{"formula": "monoclinic Mo₈Cu₁₅NaO₃₂", "sg": "C2", "xc": "r2SCANh", "unit cell volume (112 atoms) [Å³]": 1528, "volume per atom [Å³]": 13.64}
{"formula": "rhombohedral AlCuF₆", "sg": "R3̄", "xc": "DFT (PBEsol)", "unit cell volume (hexagonal axes, Z = 3) [Å³]": 260.1, "volume per atom [Å³]": 10.84}